Computed values

r2SCAN meta-GGA run on GaLaSrO4 [No. 107] finished: gap slope with pressure = -4.5 meV/GPa, computed gap slope with log volume = 0.70 eV, computed least direct gap slope with log volume = 0.12 eV, hydrostatic bulk modulus = 155 GPa
r2SCAN meta-GGA run on Ta2Ti2C3 [No. 12] finished: interband ε2 (0.5 eV) = 61, interband ε2 (0.75 eV) = 46, interband ε2 (1 eV) = 34, interband ε2 (1.25 eV) = 27, interband ε2 (1.5 eV) = 23, interband ε2 (2 eV) = 17